Simulation summary

PBEsol+DMFT run on Mg2AuRh (Fm-3m) finished: Sommerfeld coefficient γ = 5.540 mJ/(mol K²)
DFT-r2SCAN run on CuNb3O8 (P2_1/c, No. 14) finished: isochoric heat capacity C_V at T = 50 K = 36 J/(mol K), isochoric heat capacity C_V at T = 100 K = 97 J/(mol K), isochoric heat capacity C_V at T = 200 K = 185 J/(mol K), isochoric heat capacity C_V at T = 298 K = 230 J/(mol K), isochoric heat capacity C_V at T = 600 K = 277 J/(mol K), isochoric heat capacity C_V at T = 1000 K = 290 J/(mol K)
PET-OMAD-S (machine-learned potential) run on AsIn4P2Sb (P-4m2, No. 115) finished: lowest zone-center optical phonon frequency (negative if imaginary) = 39.75 cm^-1, mean linear expansion coefficient α at 300 K = 4.094 ppm/°C, average Grüneisen parameter at 300 K = 0.481, C_P(T = 300 K) = 187.44 J/(mol K), S at 298.15 K = 298.64 J/(mol K)
DFT-r2SCAN run on TaPd8 (I4/mmm) finished: energy above the hull (EAH) = 0.0 meV atom⁻¹, cohesive energy (E_coh) = 4.86 eV/atom, DOS(E_F) = 0.62 per eV per atom, unenhanced Sommerfeld coefficient γ = 13.23 mJ/(mol K²), ρ_calc = 12.67 g/cm³, formation energy with SOC = -0.327 eV/atom
PBEsol+DMFT run on γ-Ni, +1% biaxial strain parallel to (110) finished: Sommerfeld coefficient γ = 22.45 mJ/(mol K²); vs experimental value: unstrained Ni (Fm-3m): Sommerfeld coefficient = 7.05 mJ/(mol K²) (heat capacity)
r²SCAN+rVV10 run on GaLa5Se8 (I-4, No. 82) finished: lattice vibrational entropy at 50 K = 87 J/(mol K), lattice vibrational entropy at 100 K = 241 J/(mol K), lattice vibrational entropy at 200 K = 454 J/(mol K), lattice vibrational entropy at 298 K = 587 J/(mol K), lattice vibrational entropy at 600 K = 827 J/(mol K), lattice vibrational entropy at 1000 K = 1005 J/(mol K)
r²SCAN, harmonic run on Ca2O10Si2SnTi (P-1, No. 2), element: Ca finished: upper edge divided by lower edge of the lowest-frequency gap in the r2SCAN phonon spectrum (set to 1 without a gap) = 1.15, zero-point energy E_ZP from r2SCAN phonons = 80.3 meV atom⁻¹, r²SCAN-calculated S_vib at 298 K = 267 J/(mol K), calcium phonon band centre ω_av (r2SCAN) = 197 cm^-1, mean force constant of Ca (r2SCAN) = 122 N/m, r2SCAN rms vibrational amplitude of Ca per Cartesian direction at 0 K = 0.0556 Å
DFT-r2SCAN run on Fe4Ni5Zn (Pmmm) finished: energy above the hull (EAH) = 20 meV atom⁻¹, cohesive energy (E_coh) = 4.45 eV/atom, DOS(E_F) = 0.51 per eV per atom, unenhanced Sommerfeld coefficient γ = 12.1 mJ/(mol K²), ρ_calc = 8.57 g/cm³
DFT-r2SCAN run on Hf6MnSi2 (P-62m) finished: energy above the hull (EAH) = 111 meV atom⁻¹, cohesive energy (E_coh) = 6.08 eV/atom, DOS(E_F) = 0.57 per eV per atom, unenhanced Sommerfeld coefficient γ = 12.06 mJ/(mol K²), ρ_calc = 11.52 g/cm³, formation energy with SOC = -0.451 eV/atom
PBEsol+DMFT run on MoPtRh2 (Cmmm, No. 65) finished: Sommerfeld coefficient γ = 15.624 mJ/(mol K²)
DFT-r2SCAN run on B2Ni5Pd (Immm, No. 71) finished: energy above the hull (EAH) = 96 meV atom⁻¹, cohesive energy (E_coh) = 5.12 eV/atom, DOS(E_F) = 0.50 per eV per atom, unenhanced Sommerfeld coefficient γ = 9.36 mJ/(mol K²), ρ_calc = 8.62 g/cm³
DFT-r2SCAN run on Nd3Ru2Ge2 (Pbcm) finished: energy above the hull (EAH) = 0.0 meV atom⁻¹, DOS(E_F) = 0.35 per eV per atom, unenhanced Sommerfeld coefficient γ = 5.74 mJ/(mol K²), ρ_calc = 8.34 g/cm³